* tetragonal Na2HgSiSe4 (I-42m): hybrid DFT (HSE06) cell volume 452.7 Å³, number of formula units Z 2
* tetragonal TaWNb2Co6Al6 (I4mm): PET-OMat-S (machine-learned potential) cell volume 446.3 Å³, number of atoms in the cell 32
* LiGaF4 (R-3m): PBE+D3(BJ) cell volume (hexagonal axes) 185.3 Å³, number of formula units Z 3, volume per atom 10.29 Å³
* RbTlSc2S4 (P-6m2): DFT (PBEsol) unit cell volume (Z = 1) 182.3 Å³, volume per atom 22.78 Å³
* trigonal Ti3O (P-31c): DFT (r2SCAN) volume of the conventional unit cell 217.0 Å³, number of formula units Z 4
* tetragonal Ti2Co5SiB2 (P4/mbm): DFT (r2SCAN) cell volume V 204.2 Å³, number of atoms in the cell 20
* Pb4Sn4Se2Te5S (C2/m): PET-OMAD-S (machine-learned potential) volume of the unit cell 963.4 Å³, number of atoms in the cell 32, volume per atom 30.11 Å³
* monoclinic V2Sn3Se10 (C2/m): rVV10 volume of the unit cell (Z = 2) 742.7 Å³
* trigonal LiTlGe2O6 (P-31c): DFT (r2SCAN) unit cell volume (Z = 2) 205.8 Å³
* huntite-type yttrium gallium borate (R32): hybrid DFT (HSE06) cell volume (hexagonal axes, Z = 3) 575.4 Å³
* monoclinic K2Li2CeS4 (C2/m): DFT (r2SCAN) conventional cell volume (18 atoms) 424.1 Å³
* hexagonal Zr3Cu3PdSi2 (P-62m): SevenNet-l3i5 (machine-learned potential) cell volume 143.9 Å³, number of atoms in the cell 9
* trigonal Mg2ZrIr3 (P-3m1): DFT (r2SCAN) unit cell volume (Z = 1) 94.62 Å³
* rhombohedral Sr2CuO2Br (R-3m): DFT (r2SCAN) unit cell volume (hexagonal axes, 18 atoms) 400.9 Å³
* tetragonal AgCd5 (P4/mmm): DFT (r2SCAN) cell volume (Z = 1) 124.9 Å³
* tetragonal Au4In (I4/m): DFT (r2SCAN) unit cell volume (Z = 2) 182.0 Å³
* trigonal Ta2NbTe4Se2 (P3m1): r2SCAN+rVV10 unit-cell volume (9 atoms) 239.5 Å³
* wurtzite cadmium monosulfide: DFT (r2SCAN) conventional cell volume 101.6 Å³, number of formula units Z 2
* CuAlTeS (Cc): DFT (r2SCAN) conventional cell volume (Z = 4) 358.7 Å³
* BaLaMn2S5 (P4/mmm): WC cell volume 193.7 Å³, number of formula units Z 1, volume per atom 21.53 Å³
* monoclinic K2SrPbF8 (P2/m): DFT (r2SCAN) cell volume 195.8 Å³, number of formula units Z 1
* tetragonal CdNiSnSe4 (I-4): WC (remark: not the ground state) cell volume V (Z = 2) 357.2 Å³
* tetragonal SrCaTi2O6 (P4/mmm): SevenNet-l3i5 (machine-learned potential) volume of the conventional unit cell 120.0 Å³, number of formula units Z 1
* orthorhombic CN (Pnnm): PET-MAD-S 1.6 (machine-learned potential) unit cell volume (Z = 4) 49.40 Å³